Computed values

Within r²SCAN+U, weberite-type Ag2NiCrF7 is found to have a m*_DOS (electrons) of 3.6 m_0, a N_c at 300 K of 1.7e+20 cm⁻³, a gap to the next-higher conduction band in the same spin channel of 0.24 eV, a separation between E_c↑ and E_c↓ of 0.24 eV, a hole effective mass m_h* of 7.9 m_0 and a hole DOS mass m_dh of 5.2 m_0.
Within r2SCAN, Rb2BrF7 (C2/c, No. 15) is found to have a m*_DOS (electrons) of 15 m_0, a N_c at 300 K of 1.5e+21 cm⁻³, an energy of the next conduction band above the lowest one of 0.00 eV, a hole effective mass m_h* of 36 m_0, a hole DOS mass m_dh of 23 m_0 and an effective valence band density of states (300 K) of 2.8e+21 cm⁻³.
Within r²SCAN+U, BaCoRhO6 (P1, No. 1) is found to have a m*_DOS (electrons) of 6.4 m_0, a N_c at 300 K of 4.1e+20 cm⁻³, a gap to the next-higher conduction band in the same spin channel of 0.22 eV, a hole effective mass m_h* of 7.5 m_0, a hole DOS mass m_dh of 9.9 m_0 and an effective valence band density of states (300 K) of 7.8e+20 cm⁻³.
Within r²SCAN+rVV10, KTlCl4 (I4_1/a, No. 88) is found to have a m*_DOS (electrons) of 0.70 m_0, a N_c at 300 K of 1.5e+19 cm⁻³, an energy of the next conduction band above the lowest one of 0.70 eV, a hole effective mass m_h* of 6.2 m_0, a hole DOS mass m_dh of 12 m_0 and an effective valence band density of states (300 K) of 1.1e+21 cm⁻³.